DFT results

| crystal | space group | case | theory | remark | result |
|---|---|---|---|---|---|
| rhombohedral MgY3Ba3Se8 | R-3m | - | r2SCAN+rVV10 | - | Bader partial charge averaged over Ba sites 1.36 e; Bader partial charge averaged over Y sites 1.93 e; Bader partial charge averaged over Mg sites 1.69 e; Bader partial charge averaged over Se sites -1.45 e |
| La2Pd17 | R-3m | - | DFT (r2SCAN) | - | Pd–Pd nearest-neighbor distance 2.63 angstrom; distance between the nearest lanthanum and palladium atoms 3.13 angstrom |
| tetragonal IrRu2La5 | I4/mcm | - | DFT (r2SCAN) | - | avg. Bader vol. (La) 24.4 Å^3; avg. Bader vol. (Ru) 25.3 Å^3; avg. Bader vol. (Ir) 35.2 Å^3 |
| Ba2Ta4Se3S5 | Pmc21 | - | r2SCAN+rVV10 | - | shear modulus G 40 GPa; elastic modulus (E) 103 GPa |
| SrRuF6 | C2 | - | DFT (r2SCAN) | - | bulk modulus B 42 GPa |
| hexagonal Zn3GdN3 | P6_3/mmc | - | DFT (r2SCAN) | - | enthalpy of formation -0.57 eV per atom |
| tetragonal CdCa7O8 | P4/mmm | - | DFT (r2SCAN) | - | mass density 3.96 g/cm^3; energy relative to competing phases 1 meV atom⁻¹; E_coh 5.38 eV per atom |
| monoclinic Au2CsF7 | C2/c | fluorine-site vacancy, site (0.13, 0.03, 0.05), multiplicity 8, Wyckoff letter f | DD-RSH-CAM | - | (+/0) CTL above the VBM 3.89 eV; (+/0) CTL below the CBM 3.88 eV; (0/−) CTL above the VBM 6.13 eV; (0/−) CTL below the CBM 1.63 eV |
| orthorhombic SnZn3Ti2 | Immm | - | DFT (r2SCAN) | - | enthalpy of formation -0.27 eV per atom |
| β-FeSi2 | - | arsenic incorporated on the silicon sublattice, 16g (0.13, 0.23, 0.45), in the defect's most favourable growth limit | r2SCAN with HSE06 band edges | - | formation energy at the VBM for charge state +1 0.23 eV |
| tetragonal SnMg3Te4 | I-42m | - | r2SCAN+rVV10 | - | Bader partial charge averaged over Mg sites 1.60 e; Bader partial charge averaged over Sn sites 0.71 e; Bader partial charge averaged over Te sites -1.38 e |
| monoclinic CoZr2 | C2/m | - | DFT (r2SCAN) | - | distance between the nearest zirconium and cobalt atoms 2.50 angstrom |
| orthorhombic SnCu2Te3 | Imm2 | - | optB86b-vdW | - | calculated band-gap energy 0.00 eV |
| trigonal ordered Cs0.5Na0.5AgPo | P-3m1 | - | r2SCAN+rVV10 | - | distance between the nearest silver and polonium atoms 2.92 angstrom; distance between the nearest sodium and silver atoms 3.13 angstrom; distance between the nearest cesium and polonium atoms 3.88 angstrom |
| a-P0.14Te0.39Se0.47 | - | - | r2SCAN+rVV10 | a learned potential made the glass; its conductivities tend to be high | k_min(300 K) in the Cahill-Pohl model 0.25 W/m·K; Cahill-Pohl minimum thermal conductivity at high temperature 0.25 W/m·K; speed of sound (longitudinal) 2.19 km s⁻¹; shear sound velocity 1.18 km s⁻¹ |
| trigonal AmGaTeO6 | P-31c | - | DFT (r2SCAN) | - | electron effective mass mn* (density of states) 7.8 m₀; Nc at 300 K 5.4e+20 per cm³; splitting between the lowest CB and the next like-spin CB 0.00 eV; separation between Ec↑ and Ec↓ 1.27 eV; hole effective mass 8.3 m₀; hole DOS mass mdh 11 m₀ |
| rhombohedral AlOs3Hf2(10-17) slab | R-3m | - | DFT (r2SCAN) | - | surface energy σ 2.46 J/m² |
| rhombohedral Mn3NiCu2O8 | R-3m | at a temperature of 300 K | r2SCAN+U | - | frequency at 50% cumulative lattice thermal conductivity 70 cm^-1; frequency at 90% cumulative lattice thermal conductivity 204 cm^-1 |
| hexagonal InPt2Y(0001) slab | P6_3/mmc | outermost layer half a layer of Pt, subsurface In | DFT (r2SCAN) | - | vacuum work function 4.32 eV |
| tetragonal RhLaC2(112) slab | P4_1 | outermost layer C, subsurface C and LaC2 | DFT (r2SCAN) | - | vacuum work function 3.07 eV |
| orthorhombic AuCaSrN | Cmcm | - | hybrid DFT (HSE06) | - | calculated band-gap energy 0.00 eV |
| Fe3B | Cmcm | - | DFT (r2SCAN) | - | distance between the nearest iron and boron atoms 2.10 angstrom |
| rhombohedral MgB9N | R-3m | free holes | HSE06 with spin–orbit coupling | - | Seebeck coefficient at 900 K and a carrier concentration of 1e+18 cm⁻³ 712 μV K⁻¹; Seebeck coefficient at 900 K and a carrier concentration of 1e+19 cm⁻³ 514 μV K⁻¹; Seebeck coefficient at 900 K and a carrier concentration of 1e+20 cm⁻³ 319 μV K⁻¹; Seebeck coefficient at 900 K and a carrier concentration of 1e+21 cm⁻³ 140 μV K⁻¹ |
| C18H20N2S2 | P-1 | - | r2SCAN+rVV10 | - | energy above the ground-state hull 183 meV atom⁻¹; E_coh 4.80 eV per atom; mass density 1.41 g/cm^3 |